First-principles data

Formula  Space group  Functional  Result
V2NiPt9  P4/mmm, no. 123  r2SCAN meta-GGA  magnitude of the V spin magnetic moment with spin-orbit coupling 1.40 μB; magnitude of the Ni spin magnetic moment with spin-orbit coupling 1.00 μB; total spin magnetization with SOC 1.73 μB per formula unit
MnPaGe2O8  I-4m2, no. 119  r2SCAN+U  magnitude of the Mn spin magnetic moment with spin-orbit coupling 3.70 μB; total spin magnetization with SOC 4.02 μB per formula unit
Na2RhTeO6  R3, no. 146  r2SCAN meta-GGA  magnitude of the Rh spin magnetic moment with spin-orbit coupling 0.49 μB
U4PdGa12  Im-3m, no. 229  r2SCAN meta-GGA  magnitude of the U spin magnetic moment with spin-orbit coupling 2.17 μB
TiMnCo2Pt2Al2  P-4m2  r2SCAN meta-GGA  magnitude of the Mn spin magnetic moment with spin-orbit coupling 3.76 μB; magnitude of the Co spin magnetic moment with spin-orbit coupling 1.58 μB; magnitude of the Pt spin magnetic moment with spin-orbit coupling 0.22 μB; total spin magnetization with SOC 6.99 μB per formula unit
RaPuO4(OH)·H2O  P-1, no. 2  r2SCAN+U  magnitude of the Pu spin magnetic moment with spin-orbit coupling 0.93 μB
Ni3IrPt4  I4/mmm, no. 139  r2SCAN meta-GGA  magnitude of the Ni spin magnetic moment with spin-orbit coupling 0.91 μB; magnitude of the Ir spin magnetic moment with spin-orbit coupling 0.18 μB; magnitude of the Pt spin magnetic moment with spin-orbit coupling 0.24 μB; total spin magnetization with SOC 3.66 μB per formula unit
Li4IrO5  P-1, no. 2  r2SCAN meta-GGA  magnitude of the Ir spin magnetic moment with spin-orbit coupling 1.00 μB
K2VW3O12  C2/m, no. 12  r2SCAN+U  magnitude of the V spin magnetic moment with spin-orbit coupling 0.78 μB
Rb2CuPu3O12  P-1  r2SCAN+U  magnitude of the Cu spin magnetic moment with spin-orbit coupling 0.59 μB; total spin magnetization with SOC 2.87 μB per formula unit
Cs2AgCrI6  Fm-3m, no. 225  r2SCAN+U+rVV10  magnitude of the Cr spin magnetic moment with spin-orbit coupling 3.36 μB
Zr2Ta3Fe  R-3m  r2SCAN meta-GGA  magnitude of the Fe spin magnetic moment with spin-orbit coupling 1.59 μB
Ti2TaIn  P4/mmm, no. 123  r2SCAN meta-GGA  magnitude of the Ti spin magnetic moment with spin-orbit coupling 0.67 μB
Cs2US2F2  C2/m, no. 12  r2SCAN+rVV10  magnitude of the U spin magnetic moment with spin-orbit coupling 1.51 μB
Cm2AuP2O  C2/m  r2SCAN meta-GGA  abs(ms) on Cm (SOC) 6.18 μB
YScTe  P4/nmm  r2SCAN+rVV10  magnitude of the Sc spin magnetic moment with spin-orbit coupling 0.47 μB
Sr3La2PuN6  C2/m, no. 12  r2SCAN meta-GGA  magnitude of the Pu spin magnetic moment with spin-orbit coupling 2.19 μB; magnitude of the N spin magnetic moment with spin-orbit coupling 0.10 μB; total spin magnetization with SOC 1.89 μB per formula unit
Sr8ZnBi5  I-4, no. 82  r2SCAN+rVV10  magnitude of the Zn spin magnetic moment with spin-orbit coupling 0.24 μB; total spin magnetization with SOC 1.02 μB per formula unit
TiTa14Ru  Cmmm, no. 65  r2SCAN meta-GGA  magnitude of the Ti spin magnetic moment with spin-orbit coupling 0.53 μB; total spin magnetization with SOC 1.11 μB per formula unit
BiGaRuO6  P42nm  r2SCAN meta-GGA  magnitude of the Ru spin magnetic moment with spin-orbit coupling 1.14 μB
CaLa2NiPt8  R-3m, no. 166  r2SCAN meta-GGA  magnitude of the Ni spin magnetic moment with spin-orbit coupling 0.53 μB; total spin magnetization with SOC 0.90 μB per formula unit
PbNp2Br8  C2/m, no. 12  r2SCAN+rVV10  magnitude of the Np spin magnetic moment with spin-orbit coupling 3.65 μB; total spin magnetization with SOC 7.77 μB per formula unit
NbFeRhIr  I-4m2, no. 119  r2SCAN meta-GGA  magnitude of the Fe spin magnetic moment with spin-orbit coupling 3.06 μB
YTaFe2  P4/mmm, no. 123  r2SCAN meta-GGA  magnitude of the Y spin magnetic moment with spin-orbit coupling 0.20 μB; magnitude of the Ta spin magnetic moment with spin-orbit coupling 0.43 μB; magnitude of the Fe spin magnetic moment with spin-orbit coupling 2.41 μB; total spin magnetization with SOC 3.65 μB per formula unit
GdUIr2  P2_1/m, no. 11  r2SCAN meta-GGA  magnitude of the Gd spin magnetic moment with spin-orbit coupling 7.06 μB; magnitude of the U spin magnetic moment with spin-orbit coupling 1.40 μB; magnitude of the Ir spin magnetic moment with spin-orbit coupling 0.14 μB; total spin magnetization with SOC 8.75 μB per formula unit
TlNpF5  Immm, no. 71  r2SCAN meta-GGA  magnitude of the Np spin magnetic moment with spin-orbit coupling 2.41 μB
Li2NpPuF8  I-4, no. 82  r2SCAN+U  magnitude of the Np spin magnetic moment with spin-orbit coupling 3.37 μB; magnitude of the Pu spin magnetic moment with spin-orbit coupling 4.30 μB; total spin magnetization with SOC 0.96 μB per formula unit
Co2IrPt  R-3m  r2SCAN meta-GGA  magnitude of the Co spin magnetic moment with spin-orbit coupling 2.11 μB; magnitude of the Ir spin magnetic moment with spin-orbit coupling 0.49 μB; magnitude of the Pt spin magnetic moment with spin-orbit coupling 0.30 μB; total spin magnetization with SOC 4.72 μB per formula unit
LaZrSb  P4/nmm  r2SCAN+rVV10  magnitude of the La spin magnetic moment with spin-orbit coupling 0.22 μB; total spin magnetization with SOC 0.64 μB per formula unit
Rb2OsBr4Cl2  C2/m  r2SCAN+rVV10  magnitude of the Os spin magnetic moment with spin-orbit coupling 1.07 μB